Computed values

compound & space group & system & functional & remark & energy of formation [eV] \\
\hline
AuCu6Sn5 & Pm, monoclinic & point defect Sn_Cu^{0} (next to 1 Au, 2 Cu and 5 Sn), 24-atom cell, from the pure elements & optB88-vdW & doubtful: it includes the strain energy of another functional's geometry & 1.33 \\